When monoclinic Na5 O6 Os1 (C2/m, #12) is calculated with DFT-r2SCAN, the vibrational entropy (50 K) is 16 J/(mol K), the vibrational entropy (100 K) is 60 J/(mol K), the vibrational entropy (200 K) is 163 J/(mol K), the vibrational entropy (298 K) is 251 J/(mol K), the vibrational entropy (600 K) is 437 J/(mol K) and the vibrational entropy (1000 K) is 583 J/(mol K).